| Formula | Space group | Theory | Remark | Result |
|---|---|---|---|---|
| In4AlF7 | I-4, No. 82 | optB86b-vdW | - | total spin moment 0.00 μB/formula unit |
| L10 iron platinum | P4/mmm, No. 123 | HSE06 | - | total spin moment 3.8 μB/formula unit |
| Sr2LaRuO6 | P-1, No. 2 | PBEsol | another spin order may be lower | magnetic moment 3.00 μB/formula unit |
| ZrMnGeC | P-6m2 | MS1 | another spin order may be lower | magnetic moment per formula unit 1.34 μB |
| CdCoS2 | P-4m2, No. 115 | LDA | not the ground state | net magnetic moment per f.u. 2.99 μ_B |
| MnFe4Pd2Ni | P4/mmm, No. 123 | TASK | another spin order may be lower | net magnetic moment 17.22 μB per formula unit |
| TiBe3 | P6_3/mmc, No. 194 | r²SCAN | - | net moment per formula unit 0.00 μB |
| MnRh2Al3 | P4/mmm | BLYP | - | total magnetic moment 1.63 μB/formula unit |
| Ni2GeO4 | Fd-3m | LDA+U | other calculations of this phase find no net moment | total spin moment per formula unit 4.00 μB |
| Al2GeSe | I-42d, No. 122 | r²SCAN+rVV10 | - | total magnetic moment 0.00 μB per formula unit |
| NbCoNiAl | F-43m, No. 216 | revTPSS | doubtful: the cell isn't fully relaxed; other calculations of this phase find no net moment | total spin moment 1.21 μB per formula unit |
| Ag2Rh2O7 | Fd-3m, No. 227 | SCAN | - | net moment per formula unit 3.03 μB |